First-principles data

CdCu2SiS4 (space group I-42m, no. 121); PBEsol; lowest optical phonon at the zone centre (negative if imaginary): 58.40 cm⁻¹; mean linear thermal expansion coefficient at 300 K: 7.019 10⁻⁶/K; mean Grüneisen parameter at 300 K: 0.911; heat capacity at constant pressure at 300 K: 177.36 J/(mol K); entropy at 298.15 K: 240.24 J/(mol K)
hafnium germanate (HfGeO4) (space group Pmmm, no. 47); r2SCAN; lowest optical phonon at the zone centre (negative if imaginary): 57.84 cm⁻¹; mean linear thermal expansion coefficient at 300 K: 4.088 10⁻⁶/K; mean Grüneisen parameter at 300 K: 1.005; heat capacity at constant pressure at 300 K: 111.60 J/(mol K); entropy at 298.15 K: 109.80 J/(mol K)